Calculated properties

CdCN₃H₆Br₃ (guanidinium tribromocadmate) in C2/c, no. 15 | r2SCAN+rVV10 | per-atom electron population of the occupied H(1s) states: 0.5 | centre of gravity of the occupied H 1s states with respect to the top of the valence band: -7.63 eV | per-atom electron population of the occupied Br(4p) states: 5.7 | centre of gravity of the occupied Br 4p states with respect to the top of the valence band: -1.08 eV